| Formula | Symmetry | System | Method | Remark | Result |
|---|---|---|---|---|---|
| yttrium indium oxide (YInO3) | P63/mmc, No. 194 | - | r2SCAN meta-GGA | - | K/G 2.50; speed of sound (longitudinal) 6.42 km s⁻¹; transverse sound velocity 3.28 km s⁻¹; average sound speed v_avg 3.68 km s⁻¹; θD 453 K; minimum lattice thermal conductivity κ_min 1.2 W m-1 K-1 |
| BaNbO6RbSn | F-43m, No. 216 | temperature: 300 | Boltzmann equation in the hybrid HSE06 | - | mean phonon thermal conductivity at 300 K from Boltzmann transport with the HSE06 hybrid functional 8.50 W m-1 K-1; lattice thermal conductivity along the least conductive direction at 300 K (BTE, HSE06) 8.50 W m-1 K-1; ratio of maximum to minimum directional lattice thermal conductivity at 300 K from the Boltzmann transport equation with HSE06 1.00; mode-averaged relative phonon linewidth ⟨Γ/ω⟩ (HSE06 + BTE, 300 K) 1.80 %; fractional contribution of the wave-like channel to κph at T = 300 K (BTE, HSE06 force constants) 5.00 % |
| ordered W0.5Mo0.5O3 | R-3, No. 148 | - | r2SCAN+U | - | G-modulus 71 GPa; elastic modulus (E) 150 GPa |
| LuO4Sb | I41/a, No. 88 | - | r2SCAN meta-GGA | doubtful | hole effective mass mh* harmonically averaged over directions 3.127 m₀ |
| SrGa2S4 | Cccm | at 300 K | r2SCAN meta-GGA | - | median MFP of heat-carrying phonons 27 nm; v_median of heat-carrying phonons 2.5 km s⁻¹; median lifetime of heat-carrying phonons 11 ps |
| HfIn3O6 | R-3, No. 148 | - | r2SCAN, for the best-conducting or the mean polarisation | - | first plasmon energy Ep (best-conducting or mean polarisation) 1.64 eV |
| Tm2Au2Sn | P42/mnm | - | r2SCAN meta-GGA | - | compression modulus 95 GPa |
| Al2As2Ga2O9 | Pbam, No. 55 | substitutional Si impurity at the Al site, at the defect's most favorable μ limit | r2SCAN with HSE06 band edges | further charges may be stable | charge-state +1 formation energy (EF at the VB maximum) -1.18 eV |
| zinc orthotitanate (Zn2TiO4) | Fd-3m, No. 227 | p-type transport | r2SCAN with spin–orbit coupling | - | thermoelectric power (TEP) at 600 K with doping of 1e+18 per cubic centimetre 776 μV K⁻¹; thermoelectric power (TEP) at 600 K with doping of 1e+19 per cubic centimetre 578 μV K⁻¹; thermoelectric power (TEP) at 600 K with doping of 1e+20 per cubic centimetre 382 μV K⁻¹; thermoelectric power (TEP) at 600 K with doping of 1e+21 per cubic centimetre 204 μV K⁻¹ |
| ytterbium oxychloride (YbOCl) | R-3m, No. 166 | - | r2SCAN+rVV10 shifted to the HSE06 gap | - | E_onset (direct absorption, α = 1/μm) 4.35 eV; calculated energy difference ΔE (absorption onset minus band gap) 0.01 eV; E_onset (direct absorption, α = 10/μm) 4.70 eV; α_dir(589 nm) 0.00 per μm; ideal solar conversion efficiency of a 0.5 micron thick PV cell without phonon-assisted absorption 0.0 % |
| CaSeF6 | R-3 | - | r2SCAN shifted to the HSE06 gap | - | ordinary-ray index of refraction at a wavelength of 589 nm 1.64; nc(589 nm) 1.65 |
| ordered Mg0.75Hg0.25Te | P-43m, No. 215 | Mg self-interstitial, at the defect's most favorable μ limit | r2SCAN+rVV10 with HSE06 band edges | further charges may be stable | charge-state +2 formation energy (EF at the VB maximum) -0.94 eV; charge-state +1 formation energy (EF at the VB maximum) 0.95 eV; charge-state 0 formation energy (EF at the VB maximum) 2.91 eV |
| Rb3Pr2NdO6 | C2/m | - | r2SCAN shifted to the HSE06 gap | - | RI (λ = 589 nm, ⊥ ab plane) 1.83; refractive index at 589 nm for light polarized along a 1.92; b-axis refractive index at 589 nm 1.92 |
| C18H17NO3S | P-1, No. 2 | - | r2SCAN+rVV10 | - | mean Bader charge on carbon atoms 0.19 e; mean Bader charge on hydrogen atoms 0.08 e; mean Bader charge on oxygen atoms -1.18 e; mean Bader charge on nitrogen atoms -1.31 e; mean Bader charge on sulfur atoms 0.07 e |
| 4H-silicon carbide | P63mc, No. 186 | substitutional La impurity at the Si site, Wyck. 2a, frac. coords. 0 0 0 | HSE06 hybrid DFT | - | E(2+/1+) - E_VBM 0.24 eV; E_CBM - E(2+/1+) 2.90 eV; E(1+/0) - E_VBM 0.53 eV; donor ionization energy (1+/0) 2.61 eV; acceptor ionization energy (0/1-) 1.10 eV; E_CBM - E(0/1-) 2.05 eV |
| CaGe2IrZn | I-4m2, No. 119 | - | r2SCAN meta-GGA | - | volume-normalized absorption cross section of a small nanosphere in water (400–700 nm) 18 μm²/μm³; volume-normalized absorption cross section of a small nanosphere in water (700–1350 nm) 8.1 μm²/μm³ |